DFT results

We ran DFT (r2SCAN) on NbV2Ir [P4_2/mmc] and found that its Vzz at the Nb nucleus is 13.5 ×10²¹ V/m², its electric field gradient asymmetry η at the niobium nucleus is 0.00, its Nb NQCC (absolute value) is 104 MHz, its highest NQR transition frequency for Nb is 17.4 MHz and its Vzz at the V nucleus is 1.27 ×10²¹ V/m².

We ran vdW-DF-cx on HfPtSe4 [C2/m] and found that its formation enthalpy is -0.8 eV/atom.

When silicon disulfide [Pna2_1] (+1.5% biaxial strain in the (001) plane, other dimensions held) is calculated with HISS, the theoretical direct gap Eg,dir is 4.931 eV, the elastic strain energy is 2.189 meV atom⁻¹ and the ⟨σ∥⟩ (tension positive) is 1.022 GPa.

We ran PET-OMAD-S (machine-learned potential) on KMg4SbBi2 [P4/mmm] (+0.8% uniaxial strain along [001]) and found that its lowest optical phonon frequency at Γ (imaginary shown as negative) is 43.13 cm^-1.

When Hf3Si2 [P4/mbm] (-3% biaxial strain in the (110) plane, other dimensions held) is calculated with MACE-MPA-0 (machine-learned potential) (remark: without LO-TO splitting), the highest-frequency Γ mode without LO–TO splitting is 411 cm^-1.

When KNiF2Cl2 [P4/mmm] is calculated with DFT (PBEsol) (remark: without LO-TO splitting), the highest-frequency Γ mode without LO–TO splitting is 476 cm^-1.

When WIrCu [I4mm] is calculated with DFT (PBEsol), the electronic density of states near the Fermi level (within about 0.2 eV) is 0.661 states/eV per atom and the mean Fermi velocity ⟨vF⟩ is 2.856 10⁵ m/s.

We ran PET-OMAD-S (machine-learned potential) on PtCuSb2 [P-3m1] and found that its bulk modulus is 100 GPa.